Simulation summary

At the r²SCAN+rVV10 level, amorphous SiO₂-CaO-B₂O₃-Al₂O₃ (30.1 mol% CaO, 11.4 mol% B₂O₃ and 9 mol% Al₂O₃, balance SiO₂) (remark: a learned potential made the glass) shows a κ_min (Cahill-Pohl, 300 K) of 1.0 W/m-K, a high-temperature minimum thermal conductivity (Cahill model) of 1.1 W/m-K, a speed of sound (longitudinal) of 5.49 km/s and a transverse sound velocity v_t of 3.02 km/s.

According to r²SCAN+rVV10, amorphous Ge38As21Se41 (remark: a learned potential made the glass; its conductivities tend to be high) has a κ_min (Cahill-Pohl, 300 K) of 0.38 W/m-K, a high-temperature minimum thermal conductivity (Cahill model) of 0.39 W/m-K, a speed of sound (longitudinal) of 2.88 km/s and a transverse sound velocity v_t of 1.64 km/s.

According to r²SCAN+rVV10, amorphous Al₂O₃-MgO-ZrO₂ (42.9 mol% Al₂O₃ and 8.6 mol% ZrO₂, balance MgO) (remark: a learned potential made the glass) has a κ_min (Cahill-Pohl, 300 K) of 1.4 W/m-K, a high-temperature minimum thermal conductivity (Cahill model) of 1.7 W/m-K, a speed of sound (longitudinal) of 7.40 km/s and a transverse sound velocity v_t of 4.08 km/s.

At the r²SCAN+rVV10 level, amorphous In₂O₃-SnO₂-GeO₂ (36.4 mol% GeO₂ and 21.2 mol% In₂O₃, balance SnO₂) (remark: a learned potential made the glass) shows a κ_min (Cahill-Pohl, 300 K) of 0.90 W/m-K, a high-temperature minimum thermal conductivity (Cahill model) of 1.0 W/m-K, a speed of sound (longitudinal) of 4.89 km/s and a transverse sound velocity v_t of 2.50 km/s.

According to r²SCAN+rVV10, amorphous Ge₂₉Sb₁₈Se₅₃ (remark: a learned potential made the glass; its conductivities tend to be high) has a κ_min (Cahill-Pohl, 300 K) of 0.30 W/m-K, a high-temperature minimum thermal conductivity (Cahill model) of 0.30 W/m-K, a speed of sound (longitudinal) of 2.45 km/s and a transverse sound velocity v_t of 1.34 km/s.

At the r²SCAN+rVV10 level, amorphous In₀.₇₁Zn₀.₂₉O₁.₃₅₅ (remark: a learned potential made the glass) shows a κ_min (Cahill-Pohl, 300 K) of 0.88 W/m-K, a high-temperature minimum thermal conductivity (Cahill model) of 0.98 W/m-K, a speed of sound (longitudinal) of 4.95 km/s and a transverse sound velocity v_t of 2.42 km/s.

At the r²SCAN+rVV10 level, amorphous Y₂O₃-HfO₂-TiO₂ (37 mol% Y₂O₃ and 16.4 mol% TiO₂, balance HfO₂) (remark: a learned potential made the glass) shows a κ_min (Cahill-Pohl, 300 K) of 0.95 W/m-K, a high-temperature minimum thermal conductivity (Cahill model) of 1.1 W/m-K, a speed of sound (longitudinal) of 5.29 km/s and a transverse sound velocity v_t of 2.72 km/s.

At the r²SCAN+rVV10 level, amorphous La₂O₃-doped TiO₂ (19 mol% La₂O₃) (remark: a learned potential made the glass) shows a κ_min (Cahill-Pohl, 300 K) of 1.0 W/m-K, a high-temperature minimum thermal conductivity (Cahill model) of 1.2 W/m-K, a speed of sound (longitudinal) of 5.74 km/s and a transverse sound velocity v_t of 2.86 km/s.